Compound & Symmetry & Method & Result & experiment \\
\hline
monoclinic HfZrO₄(10-2) [ferroelectric hafnia (210)] covered by rhombohedral ZnSnF₆(01-12) & - & r²SCAN+rVV10 & work of separation 1.08 J/m²; shortest distance across 1.97 Å; interface dipole 1.76 eV & - \\
SrCd2Ge2 & I4/mmm & DFT (r2SCAN) & colour CIELAB (L*) 77; colour CIELAB (a*) -1; colour CIELAB (b*) -1; colour CIELAB (C*) 1 & - \\
lithium rhodanide (LiSCN) & No. 62 & r²SCAN+rVV10 & energy above hull 118 meV/atom; cohesive energy 4.76 eV/atom; density 1.85 g/cm³ & - \\
B1 Ba2 Cl1 N2 & No. 214 & DFT (r2SCAN) & energy above hull 10 meV/atom; cohesive energy 5.20 eV/atom; density 4.34 g/cm³ & B1 Ba2 Cl1 N2 (cubic): density 4.44 g/cm³ (173 K, calculated from X-ray cell) \\